{"formula": "rhombohedral zinc bromide ZnBr₂", "sg": "R3̄m", "xc": "r2SCAN+rVV10", "unit cell volume (hexagonal axes) [Å³]": 224.6, "number of atoms in the cell": 9, "volume per atom [Å³]": 24.96}
{"formula": "hexagonal rubidium vanadium fluoride RbVF₃", "sg": "P6₃/mmc", "xc": "DFT (PBE)", "unit cell volume [Å³]": 181.3, "number of atoms in the cell": 10}
{"formula": "trigonal Ti₃Mo₃CN₂", "sg": "P31m", "xc": "PET-OMat-S (machine-learned potential)", "cell volume V [Å³]": 111.8, "number of formula units Z": 1}
{"formula": "tetragonal intermetallic WPt₄", "sg": "I4/m", "xc": "r2SCAN meta-GGA", "unit-cell volume (10 atoms) [Å³]": 152.7}
{"formula": "Ti3Ni2Ga", "sg": "P4/mmm", "xc": "PET-OMat-S (machine-learned potential)", "cell volume V (6 atoms) [Å³]": 86.03}
{"formula": "Co4V2Si3Ge", "sg": "Amm2", "xc": "PET-OMat-S (machine-learned potential)", "unit-cell volume [Å³]": 256.1, "number of formula units Z": 2, "volume per atom [Å³]": 12.80}
{"formula": "tetragonal manganese gallium arsenide MnGaAs₂", "sg": "I4̄2d", "xc": "r2SCAN meta-GGA", "conventional cell volume (Z = 4) [Å³]": 369.6}
{"formula": "tetragonal intermetallic YHfZr₆Cu₄", "sg": "I4mm", "xc": "MACE-MPA-0 (machine-learned potential)", "unit cell volume (Z = 2) [Å³]": 478.6}
{"formula": "tetragonal titanium tantalum oxide TiTaO₄", "sg": "I4̄m2", "xc": "SevenNet-0 (machine-learned potential)", "cell volume V [Å³]": 151.4, "number of atoms in the cell": 12, "volume per atom [Å³]": 12.62}
{"formula": "tetragonal lead cadmium selenide Pb₄CdSe₅", "sg": "I4/m", "xc": "BLYP", "unit cell volume [Å³]": 620.3, "number of atoms in the cell": 20}
{"formula": "Ge2STe", "sg": "Cm", "xc": "DFT (PBE)", "cell volume V [Å³]": 196.5, "number of atoms in the cell": 8}
{"formula": "monoclinic B₂NP", "sg": "Cm", "xc": "r2SCAN+D3(BJ)", "unit cell volume (8 atoms) [Å³]": 76.74}
{"formula": "monoclinic yttrium scandium niobium oxide Y₂ScNbO₇", "sg": "Cm", "xc": "DFT (PBE)", "unit cell volume (Z = 2) [Å³]": 353.3, "volume per atom [Å³]": 16.06}
{"formula": "monoclinic intermetallic Sc₂Co₂RhSn₂", "sg": "Cm", "xc": "HSE06 hybrid DFT", "cell volume (Z = 2) [Å³]": 233.2, "volume per atom [Å³]": 16.66}
{"formula": "tetragonal indium gallium selenide InGaSe₂", "sg": "I4/mcm", "xc": "DFT (PBEsol)", "volume of the unit cell [Å³]": 392.6, "number of formula units Z": 4, "volume per atom [Å³]": 24.54}
{"formula": "cubic Mg₄SeO₃", "sg": "Pm3̄m", "xc": "PET-OMAD-S (machine-learned potential)", "volume of the conventional unit cell (8 atoms) [Å³]": 100.7}
{"formula": "CaMn2Bi2", "sg": "P21/m", "xc": "DFT (PBEsol)", "remark": "not the ground state", "volume of the unit cell [Å³]": 234.9, "number of formula units Z": 2}
{"formula": "indium nitride InN", "xc": "r2SCAN meta-GGA", "cell volume V [Å³]": 62.36, "number of formula units Z": 2, "volume per atom [Å³]": 15.59}
{"formula": "rock-salt CaO", "sg": "Fm-3m", "xc": "DFT (PBE)", "cell volume V [Å³]": 113.3, "number of formula units Z": 4}
{"formula": "CaFeScO4", "sg": "Pnma", "xc": "r2SCAN+U", "volume of the unit cell [Å³]": 315.3, "number of formula units Z": 4, "volume per atom [Å³]": 11.26}
{"formula": "Mg2Rh9Zn", "sg": "P4/mmm", "xc": "r2SCAN meta-GGA", "cell volume (Z = 1) [Å³]": 168.2}
{"formula": "Ga2Sc3AlN4P2", "sg": "Cm", "xc": "r2SCAN meta-GGA", "unit cell volume [Å³]": 378.9, "number of formula units Z": 2, "volume per atom [Å³]": 15.79}
{"formula": "monoclinic intermetallic Ag₃Cu₅", "sg": "P2/m", "xc": "r2SCAN meta-GGA", "unit cell volume [Å³]": 110.4, "number of atoms in the cell": 8}
{"formula": "tetragonal intermetallic NiAgAl₄", "sg": "P4/mmm", "xc": "SevenNet-l3i5 (machine-learned potential)", "unit-cell volume [Å³]": 103.1, "number of atoms in the cell": 6, "volume per atom [Å³]": 17.18}